First-principles data

HSE06 + SOC predicts that Ag2In2GeSe6 [Cc] has an undoped Seebeck coefficient at 900 K of -630 uV/K.

HSE06 + SOC predicts that dilanthanum trisulfide [Pnma] has an undoped Seebeck coefficient at 900 K of -562 uV/K.

HSE06 + SOC predicts that RuSbP [Pmn21] has an undoped Seebeck coefficient at 300 K of -6 uV/K, an undoped Seebeck coefficient at 600 K of -11 uV/K and an undoped Seebeck coefficient at 900 K of -2 uV/K.

r²SCAN + SOC gives YTa3N6 [P21/m] (remark: The undoped crystal's own electrons and holes change the coefficient by 10 μV/K or more up to 10¹⁹ per cm³ at 900 K, and the second set's often at heavier doping and lower temperature too. Those values hang on the gap, and on giving electrons and holes the same relaxation time. r2SCAN usually makes a gap too narrow. HSE06 gives these bands a gap of 1.29 eV) a S (undoped, highest-σ direction, 600 K) of -218 uV/K, a S (undoped, highest-σ direction, 900 K) of -198 uV/K, a Seebeck coefficient S of the undoped material at 600 K along the axis of second-highest conductivity of -244 uV/K, a Seebeck coefficient S of the undoped material at 900 K along the axis of second-highest conductivity of -182 uV/K, a Seebeck coeff. (intrinsic, 3rd most conductive direction, 600 K) of 408 uV/K and a Seebeck coeff. (intrinsic, 3rd most conductive direction, 900 K) of 258 uV/K.

HSE06 + SOC gives Li2BaMg2Si2 [R-3m] an undoped Seebeck coefficient at 300 K of -42 uV/K, an undoped Seebeck coefficient at 600 K of -36 uV/K and an undoped Seebeck coefficient at 900 K of -36 uV/K.

HSE06 + SOC predicts that ordered W0.5Mo0.5Se2 [P-6m2] has an undoped Seebeck coefficient at 900 K of -91 uV/K.

r²SCAN + SOC predicts that parkerite-type Rh3Bi2S2 (remark: The undoped crystal's own electrons and holes change the coefficient by 10 μV/K or more up to 10²¹ per cm³ at 300 K, up to 10²¹ at 600 K and up to 10²¹ at 900 K, and the second set's often at heavier doping and lower temperature too. Those values, of which some even have their sign reversed, hang on the overlap, and on giving electrons and holes the same relaxation time. r2SCAN can close a real gap) has an undoped Seebeck coefficient at 300 K of 5 uV/K, an undoped Seebeck coefficient at 600 K of 4 uV/K and an undoped Seebeck coefficient at 900 K of 1 uV/K.

r²SCAN + SOC predicts that PtSnSe [Pca21] (remark: The undoped crystal's own electrons and holes change the coefficient by 10 μV/K or more up to 10¹⁹ per cm³ at 600 K and up to 10²⁰ at 900 K, and the second set's often at heavier doping and lower temperature too. Those values, of which some even have their sign reversed, hang on the gap, and on giving electrons and holes the same relaxation time. r2SCAN usually makes a gap too narrow. HSE06 gives these bands a gap of 0.67 eV) has an undoped Seebeck coefficient at 300 K of -283 uV/K, an undoped Seebeck coefficient at 600 K of -144 uV/K and an undoped Seebeck coefficient at 900 K of -97 uV/K.